{"formula": "CaInO(AsO4)", "sg": "P-1", "xc": "r2SCAN+U+rVV10", "net magnetic moment μ [μB per atom]": 0.00}
{"formula": "GaAl(BO3)2", "sg": "R-3", "xc": "DFT (r2SCAN)", "E_f [eV/atom]": -2.65}
{"formula": "LaNiPtSb2", "sg": "P4/nmm", "xc": "DFT (r2SCAN)", "real dielectric function ε1(633 nm)": -1.4, "imaginary part of the dielectric function at 633 nm": 16}
{"formula": "La3Rh", "sg": "Cmcm", "xc": "DFT (r2SCAN)", "stiffness matrix element C44 [GPa]": 12.6, "stiffness matrix element C55 [GPa]": 14.8, "stiffness matrix element C66 [GPa]": 11.9}